Rh₇La₃P₂ [Cmmm] | r²SCAN | mean Bader charge on lanthanum atoms 1.51 e | mean Bader charge on rhodium atoms -0.58 e | mean Bader charge on phosphorus atoms -0.23 e
RbDyO₂ (101̄1) [R3̄m] on BaTiO₃ (110) [P4mm] | r2SCAN+rVV10 | ideal work of separation (W_sep) 1.14 J/m^2 | shortest interatomic distance across the interface 1.87 Å | interface dipole -3.29 eV
CdRhBa(001) surface [C2/m] | r²SCAN | surface formation energy 0.46 J/m^2
ZnP₂S₆ [C2/c], substitutional Al impurity at the Zn site | HSE06 | charge-state transition level (+1/-1) referenced to the VBM 1.78 eV | charge-state transition level (+1/-1) under the CBM 1.27 eV
PaLiSeS₂ [P2₁/m] | r²SCAN | average electron effective mass 7.90 mₑ
SnNaKS₂ [C2/m] | r2SCAN+rVV10 | d_NN(Sn–S) 2.43 Å | d_NN(Na–S) 2.79 Å | d_NN(K–S) 3.05 Å
Cr₃Sn₂Se₈ [C2/m] | PBEsol+DMFT | largest lasting magnetic moment of any d shell in the paramagnetic regime 3.281 μ_B | largest equal-time local magnetic moment of any d shell 3.506 μ_B
K₂RbCl₃ [P3̄m1] | GW (G0W0 from HSE06) | calculated lowest direct band-gap energy E_dir 8.371 eV
LuCoC [P42/mmc], (001) surface, ending in half a plane of Lu over CoC | r²SCAN | surface formation energy 2.36 J/m^2
TiSr₂O₃F₂ [P4/nmm] | HSE06 | high-frequency dielectric constant ε_∞ 3.21 | optical refractive index 1.79 | optical anisotropy Δn 0.113 | electronic zero-frequency reflectivity R(0) 0.080 | clamped-ion polarisability 11.3 Å³ per formula unit
Pb₂TlCsSb₂ [P3̄m1] | r2SCAN+rVV10 | d_NN(Pb–Sb) 3.02 Å | d_NN(Tl–Pb) 3.51 Å | d_NN(Cs–Tl) 3.98 Å
caoxite (CaC₂O₄·3H₂O) | r2SCAN+rVV10 (remark: without LO-TO splitting) | highest-frequency Γ mode without LO–TO splitting 3610 cm^-1
HgAgBa₄GeSb [R3m] | r²SCAN | calculated band gap E_g 0.20 eV
ordered NaTaSe₀.₅S₁.₅ [P3m1] | r2SCAN shifted to the HSE06 gap | calculated optical absorption onset relative to E_g 0.81 eV | direct absorption edge (α = 10 μm⁻¹) 1.91 eV | direct-transition absorption coefficient α(589 nm) 22 per μm | maximum theoretical PV efficiency for a 0.5-micrometer-thick absorber (direct absorption only) 12.4 %
Ni₂PtPdGe₂ [P2₁/m], (2+2) SL | r2SCAN-L | DOS within ~0.4 eV of E_F 0.248 states/eV per atom
C₂₂H₃₆CoN₆O₁₂ [P1̄] | r2SCAN+rVV10 | electron DOS effective mass 13 mₑ | N_c at 300 K 1.2e+21 per cm³ | spacing of the two lowest conduction bands in the spin channel of the CBM 0.21 eV | energy separation to the opposite-spin conduction band minimum 0.22 eV | density-of-states mass m_d* for holes 9.1 mₑ | N_v at 300 K 6.9e+20 per cm³
RuIn2 [P4/mmm] | r²SCAN | V/N 21.1 Å³ per atom
GaIrHf₂ [P2₁/m] | r²SCAN | C11 273 GPa | C12 110 GPa | C13 104 GPa | C22 255 GPa | C23 139 GPa | C33 180 GPa
GaNi₂Te₃ [P3̄m1] | r2SCAN+rVV10 | V/N 21.6 Å³ per atom
Pt₂PdCoO₆ [Cmmm] | r2SCAN+U | ω_max 753 cm^-1 | highest Γ-point LO phonon wavenumber 730 cm^-1 | phonon band centre 397 cm^-1 | Debye temperature from the mean lattice vibrational frequency 762 K | width of the widest forbidden frequency range between phonon bands 0 cm^-1 | energy of zero-point lattice vibrations 73.8 meV/atom
CuIrMo₆ [P4/mmm] | r²SCAN | room-temperature resistivity 18.8 uOhm cm
melt-quenched amorphous 66SiO₂-25TiO₂-9SrO (mol%) | r2SCAN+rVV10 (remark: a learned potential made the glass) | volumetric mass density 2.77 g/cm^3
ZnAu₃Sc₂Mg₂ [P4̄m2] | PET-OMat-S (machine-learned potential) | E_f -0.66 eV/atom
AuNi₄Mn [F4̄3m] | r²SCAN | shear modulus 81.6 GPa | E 212 GPa | Poisson coefficient 0.30 | crystal density 10.9 g/cm^3 | bulk modulus 178 GPa | universal elastic anisotropy (A_U) 0.07
RbNbOBr2Cl2 [C2] | r2SCAN+rVV10 | unsigned quadrupole coupling constant (QCC) of Cl 16.3 MHz | Cl NQR frequency ν_NQR (highest line) 8.49 MHz
ZnSrBaAs₂ [Cmc2₁] | r2SCAN+rVV10 and r2SCAN | C11 98.3 GPa | C12 32.9 GPa | C13 28.2 GPa | C22 78.4 GPa | C23 33.8 GPa | C33 54.2 GPa
Al₃AuMg₂ [P6₃/mmc] | r²SCAN | V/N 17.7 Å³ per atom
CuCoYLa [Amm2] | r²SCAN | interband imaginary permittivity ε″ at 3 eV 12 | interband imaginary permittivity ε″ at 5 eV 6.5
SnCaSr₂Se₄ [P2/m], recoil-free γ-ray resonance absorption by tin-119 | r2SCAN+rVV10 | Sn isomer shift δ (vs. CaSnO₃ or SnO₂) 4.02 mm/s | Sn Mössbauer ΔE_Q -0.03 mm/s | principal EFG component V_zz at the Sn site 0.32 ×10²¹ V/m² | EFG asymmetry parameter η at the Sn site 0.44
Zn₂Cd₄S₃Te₃ [Cm], -0.5% biaxial strain parallel to (001) | Stillinger-Weber (force field) | elastic strain energy 0.472 meV/atom | mean biaxial stress (tension positive) -0.553 GPa
ZnCaAsCl [R3̄m] | r2SCAN+rVV10 | principal EFG component V_zz at the Cl site -1.79 ×10²¹ V/m² | EFG asymmetry parameter η at the Cl site 0.00 | unsigned quadrupole coupling constant (QCC) of Cl 3.54 MHz | Cl NQR frequency ν_NQR (highest line) 1.77 MHz
InAg₄Ba₂Si₃ [P4̄m2] | AM05 | DOS within ~0.2 eV of E_F 0.478 states/eV per atom